## orthorhombic cesium nickel arsenide Cs2NiAs2 in Cmcm, no. 63
r²SCAN results
magnetization M: 0.00 Bohr magnetons per atom

## tetragonal ZnMnAsO in P4mm, no. 99, neutral As_i, 32-atom supercell
r²SCAN results
spin polarization around the Fermi energy: 17.54 %
total spin moment ms of the cell: 0.958 μB
maximum site-projected spin moment: 4.100 μB

## hexagonal dilithium peroxide, free holes
HSE06 + spin-orbit coupling results
peak thermoelectric power factor per relaxation time at room temperature: 26 ×10¹⁰ W/(m K² s)
peak thermoelectric power factor per relaxation time at 600 K: 53 ×10¹⁰ W/(m K² s)
peak thermoelectric power factor per relaxation time at 900 K: 71 ×10¹⁰ W/(m K² s)

## Y3Mg4In7Sn4N18 in P3
r²SCAN results
calculated minimum direct energy gap: 0.86 eV

## MnTiO3 in R3c
derived from the RPA on the spins' coupling (on r2SCAN+U's orbitals) results
RPA energy of the ferromagnetic state relative to the most stable antiparallel order: 19 meV per magnetic atom

## cubic aluminum orthoniobate (AlNbO4) in Fd-3m, no. 227
MS2 results
calculated band gap Eg: 4.83 eV

## interface of InxAl1−xSb (x = 0.5) with InxAl1−xSb (x = 0.6875), (001) orientation, at the in-plane lattice constant of InSb
HSE06 + spin-orbit coupling results
conduction band offset (second layer relative to the first layer): -0.188 eV
valence band offset (first layer relative to the second layer): -0.0403 eV
calculated energy gap of the first layer: 0.677 eV
calculated energy gap of the second layer: 0.448 eV

## Tl3La2CeS6 in C2/m
r2SCAN+rVV10 results
Bader partial charge averaged over Tl sites: 0.60 e
Bader partial charge averaged over La sites: 1.91 e
Bader partial charge averaged over Ce sites: 1.87 e
Bader partial charge averaged over S sites: -1.24 e

## InAsSe in P-1
r2SCAN+rVV10 results
bulk modulus B: 31 GPa

## tetragonal SrCa2GeN in P4/mmm, no. 123
r²SCAN results
magnetization M: 0.00 Bohr magnetons per atom

## ludwigite-type Ni2AlO2(BO3)
r2SCAN+U results
calculated minimum direct energy gap: 3.57 eV

## tetragonal barium lead fluoride BaPbF4 in P4/mmm, no. 123
r²SCAN results
effective mass of holes in the a–b plane: 3.9 m₀
effective hole mass along the crystallographic c axis: 2.4 m₀

## orthorhombic Gd2YIrAu2In3 in Amm2, no. 38
r²SCAN results
occupation n_5p per In atom: 2.3
band center ε_5p − EF of occupied In states: -2.63 eV

## Ru-Cu compound RuCu, slab cut parallel to the (11-20) plane, ~8 Å thick
GGA-PBEsol results
N(E) within ~0.2 eV of EF: 1.312 states/eV per atom

## Fe3Co2 in I4/mmm
r²SCAN results
occupation n_3d per Fe atom: 6.7
band center ε_3d − EF of occupied Fe states: -3.22 eV
occupation n_3d per Co atom: 7.8
band center ε_3d − EF of occupied Co states: -2.93 eV

## ThRhAl in P-62m
r²SCAN results
elastic constant C11: 165 GPa
elastic constant C12: 82.2 GPa
elastic constant C13: 110 GPa
elastic constant C33: 206 GPa
elastic constant C44: 52.3 GPa

## Ba3Sb2F in Cmcm
r2SCAN+rVV10 results
L* value: 61
CIELAB a*: -6
CIELAB b* (+ yellow, − blue): 0.00
C* value in CIELAB color space: 6

## trigonal Co-Ni-Cu-Al compound CoNiCuAl3 in P3m1, no. 156, (11-20) biaxial strain, ε = -1.6%
r²SCAN results
V/N: 11.7 Å³ per atom

## SrV(PO4)2 in P-1
r2SCAN+U shifted to the HSE06 gap results
long-wavelength index of refraction: 1.76
electronic part of the relative permittivity (εel): 3.10
refractive index at 589 nm: 1.80
zero-frequency electronic birefringence Δn(0): 0.180
refractive-index anisotropy at 589 nm: 0.204
Abbe number Vd: 25

## NbNiCuAl in F-43m, neutral Nb vacancy, 32-atom cell
GGA-PBEsol results
N(E) within ~0.4 eV of EF: 0.391 states/eV per atom

## monoclinic rubidium sodium copper chloride Rb3NaCu2Cl8 in C2/m, no. 12
r2SCAN+rVV10 results
splitting between the top valence band and the next same-spin band: 0.00 eV

## tetragonal K2SbF6 in P42/mnm, no. 136
r²SCAN results
calculated minimum direct energy gap: 0.64 eV
calculated band gap including spin-orbit coupling: 0.59 eV

## monoclinic C10H12N4O3 in P21, no. 4
r2SCAN+rVV10 shifted to the HSE06 gap results
refractive index at 589 nm in a direction 48° from the a axis: 1.58
real part of the refractive index for E ∥ b at 589 nm: 1.83
refractive index n for 589 nm light polarised at 33° to the c axis: 1.96

## orthorhombic ZnSnO2F2 in Pmma, no. 51
HSE results
calculated minimum direct energy gap: 3.63 eV

## orthorhombic La-Mg-Ni compound LaMg5Ni2 in Immm, no. 71
r²SCAN results
remark: metallic, and in good metals electrons carry most of the heat
K/μ: 2.46
speed of longitudinal sound waves: 4.70 km s⁻¹
transverse wave speed cT: 2.41 km s⁻¹
Debye-averaged speed of sound: 2.70 km s⁻¹
TD: 293 K
κ_min: 0.70 W/m-K

## rhombohedral Y-Mg compound Y2Mg17 in R-3m, no. 166, (10-11) surface, half a layer of Mg termination above 2 Mg, Y, 2 Mg, Mg and Mg
r²SCAN results
vertical relaxation of surface magnesium (negative towards the centre of the slab): -0.04 angstrom

## tetragonal magnesium palladium antimonide MgPd5Sb in P4/mmm, no. 123
r²SCAN results
imaginary part of the interband dielectric function at 0.5 eV: 30
imaginary part of the interband dielectric function at 0.75 eV: 22
imaginary part of the interband dielectric function at 1 eV: 27
imaginary part of the interband dielectric function at 1.25 eV: 47
imaginary part of the interband dielectric function at 1.5 eV: 34
imaginary part of the interband dielectric function at 2 eV: 20

## rhombohedral sodium barium rhodium oxide NaBa3RhO6 in R-3c, no. 167
r²SCAN results
occupation n_5p per Ba atom: 5.8
band center ε_5p − EF of occupied Ba states: -11.50 eV
occupation n_4d per Rh atom: 6.7
band center ε_4d − EF of occupied Rh states: -4.23 eV
occupation n_2p per O atom: 5.2
band center ε_2p − EF of occupied O states: -2.44 eV

## orthorhombic K-Au-Sn compound K3AuSn4 in Pmmn, no. 59, T = 300 K
r²SCAN results
lattice thermal conductivity: 0.61 W/m-K
kL (no isotope scattering): 0.61 W/m-K
lattice thermal conductivity κL for 100 nm grains: 0.50 W/m-K
thermal diffusivity of the lattice: 0.54 mm²/s
constant-volume heat capacity: 1.12 MJ/(m³ K)
anharmonic phonon line width in % of frequency (heat-capacity-weighted average): 5.9

## Ta2C(10-10)/B4C(010) junction
r2SCAN+rVV10 results
remark: this method failed a lab check: work of separation
work of separation (WoS): 4.89 J/m²

## monoclinic Bi2O2(SO4) in C2/c, no. 15, neutral V_Bi, under bismuth-rich conditions
r²SCAN results
ΔEf: 6.19 eV

## TaRhCuNi3 in R3m
r²SCAN results
E_f: -0.24 eV/atom